Computed values

Zr$_{3}$Ru$_{2}$RhGa$_{3}$ in No. 189 by r2SCAN meta-GGA -> plasma energy 3.33 eV, RMS Fermi velocity 3.29 ×10⁵ m/s, electrical resistivity times electron MFP 16.0 ×10⁻¹⁶ Ω m², ħω_p,min 2.86 eV, maximum plasma energy ħω_p 4.11 eV, ρ × λ (best axis) 11.0 ×10⁻¹⁶ Ω m²
Sc2Mg3Au2Zn in P-4m2 by r2SCAN meta-GGA -> plasma energy 4.17 eV, RMS Fermi velocity 5.07 ×10⁵ m/s, electrical resistivity times electron MFP 15.8 ×10⁻¹⁶ Ω m², ħω_p,min 3.77 eV, maximum plasma energy ħω_p 4.36 eV, ρ × λ (best axis) 14.4 ×10⁻¹⁶ Ω m²